Simulation summary

* Sr2PbO4-type Mn2GeO4: DFT (PBEsol) (remark: not the ground state) volume of the conventional unit cell 143.4 Å³, number of formula units Z 2, volume per atom 10.25 Å³
* Y2In (space group P63/mmc): PBE+rVV10L volume of the conventional unit cell (Z = 2) 168.5 Å³
* perovskite MnVO3 (space group Pnma): DFT (r2SCAN) volume of the conventional unit cell 216.6 Å³, number of atoms in the cell 20
* AuSn3 (space group Pm-3m): DFT (PBEsol) volume of the conventional unit cell (Z = 1) 94.61 Å³
* MgPbZnSe3 (space group P3m1): hybrid DFT (HSE06) volume of the conventional unit cell 173.4 Å³, number of atoms in the cell 6, volume per atom 28.89 Å³
* Bi7Sb (space group R3m): DFT (r2SCAN) volume of the conventional unit cell (hexagonal axes) 866.2 Å³, number of formula units Z 3
* ordered Cd0.2Zn0.8Te (space group R3m): DFT (PBEsol) volume of the conventional unit cell (hexagonal axes, 30 atoms) 873.0 Å³
* SbTe2 (space group P-3m1): rev-vdW-DF2 volume of the conventional unit cell 94.78 Å³, number of formula units Z 1, volume per atom 31.59 Å³
* CaLiZrIn (space group F-43m): DFT (PBEsol) volume of the conventional unit cell 370.8 Å³, number of formula units Z 4
* NiAs-type PtSn: DFT (r2SCAN) volume of the conventional unit cell 81.24 Å³, number of formula units Z 2
* antifluorite Na2Se (space group Fm-3m): DFT (LDA) volume of the conventional unit cell (12 atoms) 295.3 Å³
* ZnSnO2 (space group Cm): DFT (PBEsol) volume of the conventional unit cell (24 atoms) 383.9 Å³
* CuTaW2 (space group P4mm): DFT (PBE) volume of the conventional unit cell (Z = 1) 62.40 Å³, volume per atom 15.60 Å³
* ScGaAlN3 (space group Imm2): MACE-MPA-0 (machine-learned potential) volume of the conventional unit cell 119.8 Å³, number of formula units Z 2, volume per atom 9.986 Å³
* AgSnSb (space group F-43m): PET-OMAD-S (machine-learned potential) volume of the conventional unit cell (12 atoms) 304.7 Å³
* InAlO3 (space group P63/mmc): r²SCAN+rVV10 volume of the conventional unit cell (Z = 2) 108.0 Å³, volume per atom 10.80 Å³
* WMo2O6 (space group P21/c): r²SCANh volume of the conventional unit cell (Z = 4) 392.4 Å³
* OsSn2 (space group I4/mcm): DFT (r2SCAN) volume of the conventional unit cell (Z = 4) 237.5 Å³, volume per atom 19.79 Å³
* LaY2Co2 (space group C2/c): DFT (r2SCAN) volume of the conventional unit cell (Z = 4) 476.4 Å³
* hcp Lu: DFT (r2SCAN) volume of the conventional unit cell (2 atoms) 57.92 Å³, volume per atom 28.96 Å³
* CuTiF6 (space group P21/c): r²SCAN+U+rVV10 volume of the conventional unit cell (Z = 2) 194.2 Å³
* CuNi3 (space group Pm-3m): MEAM (force field) volume of the conventional unit cell 44.53 Å³, number of atoms in the cell 4, volume per atom 11.13 Å³
* Co6Mg3AlSi2 (space group Immm): r²SCAN+rVV10 volume of the conventional unit cell 273.3 Å³, number of formula units Z 2, volume per atom 11.39 Å³
* Cu6AlPb (space group Pmm2): DFT (PBEsol) volume of the conventional unit cell 108.0 Å³, number of atoms in the cell 8